Computed values

## LaHf2Fe9 (R-3m)
r²SCAN results
magnetic moment per formula unit: 18.64 μB

## CaRuO4 (Pbcn)
r2SCAN+rVV10 results
magnetic moment per formula unit: 0.00 μB

## tetragonal Ag$_5$ScIn$_4$S$_{10}$ (No. 122)
r2SCAN+rVV10 results
magnetic moment per formula unit: 0.00 μB

## tetragonal LiSmBi$_2$ (No. 129)
r²SCAN results
remark: 4f moments left out
magnetic moment per formula unit: 0.00 μB

## tetragonal TiMoNi$_4$Ag$_2$ (No. 115)
GGA-PBEsol results
remark: another spin order may be lower
magnetic moment per formula unit: 3.42 μB

## Lu17Al6OsO36 (P1)
r²SCAN results
remark: the magnetic order is undecided
magnetic moment per formula unit: 1.00 μB

## orthorhombic PbZn$_2$SiN$_4$ (No. 31)
r²SCAN results
magnetic moment per formula unit: 0.00 μB

## rhombohedral Ca$_4$Mg$_4$Co$_3$H$_{19}$ (No. 146)
r²SCAN results
magnetic moment per formula unit: 0.00 μB

## tetragonal BaAuSn$_3$ (No. 107)
r²SCAN results
magnetic moment per formula unit: 0.00 μB

## tetragonal ScZr$_2$Si$_4$Te$_2$ (No. 139)
r²SCAN results
magnetic moment per formula unit: 0.00 μB

## tetragonal EuBeCl$_4$ (No. 88)
r²SCAN results
magnetic moment per formula unit: 7.00 μB

## triclinic RbCu$_2$HfCl$_8$ (No. 2)
r2SCAN+rVV10 results
magnetic moment per formula unit: 0.00 μB

## Ta3H2S6 (Cmcm)
optB86b-vdW results
magnetic moment per formula unit: 0.00 μB

## orthorhombic Na$_2$PaI$_6$ (No. 58)
r2SCAN+rVV10 results
remark: the magnetic order is undecided
magnetic moment per formula unit: 1.00 μB

## monoclinic V$_2$O$_3$
r2SCAN+U results
magnetic moment per formula unit: 0.00 μB

## alpha-Mn$_3$O$_4$
r2SCAN+U results
magnetic moment per formula unit: 0.00 μB

## ScBrF2 (P4/mmm)
r²SCAN results
magnetic moment per formula unit: 0.00 μB

## rhombohedral Y$_2$ScO$_3$N (No. 160)
r²SCAN results
magnetic moment per formula unit: 0.00 μB

## orthorhombic Fr$_2$O (No. 62)
r2SCAN+rVV10 results
magnetic moment per formula unit: 0.00 μB

## Al5Zn4CsTe12 (No. 1)
r2SCAN+rVV10 results
magnetic moment per formula unit: 0.00 μB

## Ba5V5O14 (P-3m1)
r²SCAN results
magnetic moment per formula unit: 7.00 μB

## orthorhombic Li$_2$MnSiO$_4$ (No. 36)
GGA-PBE results
magnetic moment per formula unit: 0.00 μB

## monoclinic BiTeIO$_6$ (No. 4)
r2SCAN+rVV10 results
magnetic moment per formula unit: 0.00 μB

## YHoN2 (P4/mmm)
HSEsol results
remark: another spin order may be lower
magnetic moment per formula unit: 4.0 μB